Within PET-OMat-S (machine-learned potential), CoCuAl (I4mm) is found to have a cell volume (6 atoms) of 71.65 Å³.
La3Pt2Sn3 (Cmcm) was studied in r²SCAN, where its conventional cell volume (32 atoms) equals 841.0 Å³.
HfZr2N3 (I4/mmm) was studied in PW91, where its volume of the unit cell equals 144.8 Å³, its number of formula units Z equals 2 and its volume per atom equals 12.07 Å³.
Ni5GeSi (P63cm) was studied in r²SCAN, where its cell volume V equals 467.9 Å³, its number of atoms in the cell equals 42 and its volume per atom equals 11.14 Å³.
Sr2PdCu3Sb4 (P-4m2) was studied in r²SCAN, where its unit cell volume equals 226.8 Å³ and its number of atoms in the cell equals 10.
SnI2 (Pnma) was studied in rev-vdW-DF2, where its unit cell volume (Z = 4) equals 467.0 Å³.
Within HSE06, Ga4AlBAs6 (P3m1) is found to have a cell volume V (12 atoms) of 255.8 Å³.
Bi2O2ClBr (P4mm) was studied in PBEsol, where its volume of the unit cell equals 117.9 Å³ and its number of formula units Z equals 1.
Within r²SCAN, BaRhB (P4/nmm) is found to have a unit cell volume (6 atoms) of 150.5 Å³.
Fe2CuAuP2 (Cm) was studied in r²SCAN+rVV10, where its unit cell volume (48 atoms) equals 610.6 Å³.
Cs4NaLiGa2Cl12 (R3m) was studied in PBEsol, where its unit cell volume (hexagonal axes) equals 1606 Å³, its number of atoms in the cell equals 60 and its volume per atom equals 26.77 Å³.
Within r²SCAN, TaNi4Be (I4/mmm) is found to have a unit cell volume of 261.8 Å³ and a number of atoms in the cell of 24.
Within r²SCAN, WMo3N6 (P2_1/m) is found to have a volume of the conventional unit cell of 189.2 Å³ and a number of atoms in the cell of 20.
Within HSE06, KLuBeF6 (P21/m) is found to have a unit cell volume of 236.7 Å³ and a number of formula units Z of 2.
Within SevenNet-l3i5 (machine-learned potential), MnGaAl (P4_2/mmc) is found to have a volume of the unit cell of 95.61 Å³ and a number of atoms in the cell of 6.
Within PET-OMAD-S (machine-learned potential), TaRu2In (Fm-3m) is found to have a unit cell volume of 249.6 Å³ and a number of atoms in the cell of 16.
Within MACE-MPA-0 (machine-learned potential), MgSiO3 (magnesium metasilicate) (Cm) is found to have a unit-cell volume (20 atoms) of 218.4 Å³.
Within PBEsol, Ta2Nb3Mo (Amm2) is found to have a volume of the conventional unit cell (Z = 2) of 205.2 Å³.
MgMnTi2O6 (R3) was studied in r²SCAN+U, where its volume of the conventional unit cell (hexagonal axes, 30 atoms) equals 317.1 Å³.
Within r²SCAN+rVV10, Ag2CdSnSeS3 (Pc) is found to have a unit cell volume (Z = 2) of 400.0 Å³ and a volume per atom of 25.00 Å³.
Within r²SCAN, BaSnP (P4/nmm) is found to have a cell volume V of 196.3 Å³, a number of atoms in the cell of 6 and a volume per atom of 32.71 Å³.
Within BLYP, Ta2Ga3 (P4/m) is found to have a volume of the conventional unit cell (Z = 2) of 173.0 Å³ and a volume per atom of 17.30 Å³.
Au4SSe (Amm2) was studied in SevenNet-l3i5 (machine-learned potential), where its volume of the conventional unit cell equals 284.4 Å³ and its number of formula units Z equals 2.
Within PET-OMat-S (machine-learned potential), FeMo3B4 (Pm) is found to have a cell volume (8 atoms) of 79.20 Å³ and a volume per atom of 9.900 Å³.
Rb2RaO2 (P2_1/c) was studied in r²SCAN+rVV10, where its unit cell volume equals 517.4 Å³, its number of formula units Z equals 4 and its volume per atom equals 25.87 Å³.
Pt2Mo-type VNi2 (Immm) was studied in PET-OMAD-S (machine-learned potential), where its volume of the conventional unit cell equals 65.87 Å³ and its number of atoms in the cell equals 6.
PdPtTe2 (P-3m1) was studied in r²SCAN, where its volume of the conventional unit cell equals 87.32 Å³, its number of formula units Z equals 1 and its volume per atom equals 21.83 Å³.
Within PET-OMat-S (machine-learned potential), Si2CGe (I-42d) is found to have a cell volume V of 241.8 Å³ and a number of formula units Z of 4.
Within r²SCAN, RbScTe2 (R-3m) is found to have a volume of the conventional unit cell (hexagonal axes) of 411.7 Å³ and a number of atoms in the cell of 12.
NbO2 (P-6m2) was studied in rev-vdW-DF2, where its conventional cell volume equals 148.8 Å³, its number of atoms in the cell equals 12 and its volume per atom equals 12.40 Å³.
Within r²SCAN, Sr8InGa2 (Imm2) is found to have a unit cell volume (22 atoms) of 863.5 Å³.
Within PET-OMAD-S (machine-learned potential), WTiO4 (Cmmm) is found to have a unit cell volume (12 atoms) of 128.9 Å³ and a volume per atom of 10.74 Å³.